Computed values

* Pt2SeO5 (P3m1, #156): r²SCAN+rVV10 magnetization M 0.00 μ_B/atom
* La4InGe3 (Pmm2, #25): r2SCAN magnetization M 0.00 μ_B/atom
* Ba2FeSbO6 (Fm-3m, #225): r²SCAN+U magnetization M 0.00 μ_B/atom
* Na2CaTa2Nb2O8 (P2/m): r2SCAN magnetization M 0.00 μ_B/atom
* RuZn8Ge7As12P4 (P1, #1): r2SCAN magnetization M 0.00 μ_B/atom
* Tl2CuMnCl6 (C2/m, #12), spins parallel: HSE06 magnetization M 0.40 μ_B/atom
* TiVO4 (Pmc21), +1.5% biaxial strain in the (001) plane, other dimensions held: PBEsol+U magnetization M 0.17 μ_B/atom
* Zn16Se15Cl (Cm): r²SCANh magnetization M 0.00 μ_B/atom